First-principles data

According to r²SCAN+D3(BJ)-ATM, Cs2KMoBrF5 (I4mm) has a volume of the unit cell of 465.3 Å³ and a number of formula units Z of 2. At the SevenNet-l3i5 (machine-learned potential) level, MnTe (I4/m) shows a volume of the conventional unit cell (Z = 8) of 441.9 Å³. At the HSE06 level, CuF₄Sr (I4/mcm) shows a volume of the unit cell of 344.6 Å³ and a number of formula units Z of 4. At the r2SCAN level, ε-Bi2O3 (Pccn) shows a cell volume V (Z = 4) of 363.8 Å³ and a volume per atom of 18.19 Å³. At the LDA level, WAs (I41md) shows a unit cell volume of 125.7 Å³ and a number of formula units Z of 4. At the PET-OMAD-S (machine-learned potential) level, AsAuBa₂ (R-3m) shows a volume of the unit cell (hexagonal axes) of 431.7 Å³ and a number of formula units Z of 3. According to PET-MAD-S 1.6 (machine-learned potential), GaAlNAs (Pmm2) has a volume of the conventional unit cell of 64.22 Å³, a number of atoms in the cell of 4 and a volume per atom of 16.06 Å³. According to rMS-RPBEl, V3Ru (Pm-3n) has a cell volume V of 107.2 Å³ and a number of formula units Z of 2. According to HSEsol, La₃Pb₄Ru₄Si₄Y (Cm) has a unit cell volume (Z = 2) of 681.3 Å³. According to PBEsol, CuIr₂Zr₃ (Cmmm) (remark: doubtful: it relaxed to a cell whose proportions differ from the given one's by over 8%) has a cell volume V (12 atoms) of 206.1 Å³. According to PET-OMat-S (machine-learned potential), pyrite-type nickel disulphide (Pa-3) has a unit cell volume (12 atoms) of 177.1 Å³. According to PBEsol+SOC, InTe (Fm-3m) has a unit cell volume of 234.1 Å³ and a number of atoms in the cell of 8. According to r2SCAN, CoFe₂P (I-4) has a unit cell volume (32 atoms) of 357.8 Å³. At the PBEsol level, In₅P₄Sb (I-4m2) shows a unit-cell volume of 541.3 Å³ and a number of formula units Z of 2. At the PBEsol level, Ti4CoPd (P4/mmm) shows a conventional cell volume of 87.70 Å³ and a number of formula units Z of 1. According to EAM (force field), CoCuTi₂ (P4/nmm) has a unit cell volume of 116.2 Å³ and a number of atoms in the cell of 8.